cubic Zr3Ni3Sb4 (No. 220) (element: Sb) was studied in r²SCAN, harmonic, where its single-axis r.m.s. atomic displacement √⟨u²⟩ of Sb at T = 298 K (r2SCAN meta-GGA) equals 0.069 Å.